Computed values

| crystal | space group | case | theory | computed bandgap [eV] | observed |
|---|---|---|---|---|---|
| vanadia | Pmmn | on the lattice of Ta2O5 | rev-vdW-DF2 | 0.81 | unstrained V2O5 (Pmmn): band gap 2.3 eV |